First-principles data

compound & space group & functional & result \\
\hline
MnFeCoSb & F-43m & r²SCAN & Mn 3d partial density of states at the Fermi level per eV per Mn atom 0.36; Fe 3d partial density of states at the Fermi level per eV per Fe atom 0.89; Co 3d partial density of states at the Fermi level per eV per Co atom 0.32; Sb 5s partial density of states at the Fermi level per eV per Sb atom 0.013; Sb 5p partial density of states at the Fermi level per eV per Sb atom 0.13 \\
C14 Nb$_{2}$Co$_{3}$Si & - & r²SCAN & Nb 4d partial density of states at the Fermi level per eV per Nb atom 1.16; Co 3d partial density of states at the Fermi level per eV per Co atom 0.94; Si 3p partial density of states at the Fermi level per eV per Si atom 0.19 \\